Computed values

rhombohedral Nd6RuO12 [R-3, #148], gap: own, wavelength: 248, period: 100, width: 30, height: 150 | Meep, on r²SCAN with the gap of VASP's r²SCAN | wire-grid polarizer extinction ratio at 248 nm 9.7 dB | pass-axis transmittance of the wire grid at 248 nm 71 %
CuCrO2 [R-3m], gap: G0W0, wavelength: 248, period: 100, width: 30, height: 150 | Meep, on r²SCAN+U with the gap of VASP's G0W0@r²SCAN | wire-grid polarizer extinction ratio at 248 nm 38.9 dB | pass-axis transmittance of the wire grid at 248 nm 43 %
orthorhombic CrFeB8 [P21212, #18] | Meep, on r²SCAN | wire-grid polarizer extinction ratio at 248 nm 38.1 dB | pass-axis transmittance of the wire grid at 248 nm 43 %
Pb2Rh2O7 pyrochlore | Meep, on r²SCAN with the gap of HSE06 | wire-grid polarizer extinction ratio at 248 nm 19.5 dB | pass-axis transmittance of the wire grid at 248 nm 47 %